Computed values

| crystal | theory | remark | result |
|---|---|---|---|
| P-6m2 WC(11-20) on Pnma Ca2GeO4(010) | r2SCAN+rVV10 with HSE06 band edges | this method failed a lab check: a barrier's change between two metals on one substrate | electron injection barrier 0.97 eV; hole injection barrier 4.48 eV |
| I41/amd Mo2N(101) on F-43m YPtSb(110) | r2SCAN+rVV10 with HSE06 band edges | this method failed a lab check: a barrier's change between two metals on one substrate | electron injection barrier 0.828 eV; hole injection barrier -0.185 eV |
| Mo8P5/GaAs(100) Schottky contact | r2SCAN with HSE06 band edges | this method failed its lab check | electron injection barrier 0.81 eV; hole injection barrier 0.41 eV |
| TaB2/β-Ga2O3(001) Schottky contact | r2SCAN with HSE06 band edges | this method failed its lab check | electron injection barrier 0.28 eV; hole injection barrier 3.91 eV |
| W(110) on Sc2Si2O7(110) | r2SCAN+rVV10 with HSE06 band edges | - | electron injection barrier 1.88 eV |
| ErS/AlN(0001) Schottky contact | r2SCAN with HSE06 band edges | this method failed its lab check; 4f levels left out | electron injection barrier 1.62 eV; hole injection barrier 3.99 eV |
| I4/mmm TiAl3(112) on Fm-3m K2Se(110) | r2SCAN+rVV10 with HSE06 band edges | this method failed a lab check: a barrier's change between two metals on one substrate | electron injection barrier 0.288 eV; hole injection barrier 2.67 eV |
| Fm-3m LuS(100) on F-43m SiC(100) | r2SCAN+rVV10 with HSE06 band edges | this method failed a lab check: a barrier's change between two metals on one substrate | electron injection barrier 0.77 eV; hole injection barrier 1.46 eV |
| Ta5As4/ZnO(10-10) Schottky contact | r2SCAN with HSE06 band edges | this method failed its lab check | electron injection barrier -0.06 eV; hole injection barrier 2.55 eV |
| TiC(100)/ML GeS junction | r2SCAN+rVV10 with HSE06 band edges | the sheet didn't stay whole; this method failed a lab check: a barrier's change between two contacts, against spectra | electron injection barrier 1.91 eV; hole injection barrier 0.490 eV |
| Ti5Si3/Si(111) Schottky contact, with segregated Ca | r2SCAN with HSE06 band edges | this method failed its lab check | electron injection barrier 0.31 eV; hole injection barrier 0.81 eV |
| P6222 NbGe2(10-10) on P-4m2 Ga2AsP(100) [zincblende (110)] | r2SCAN+rVV10 with HSE06 band edges | this method failed a lab check: a barrier's change between two metals on one substrate | electron injection barrier 1.05 eV; hole injection barrier 0.71 eV |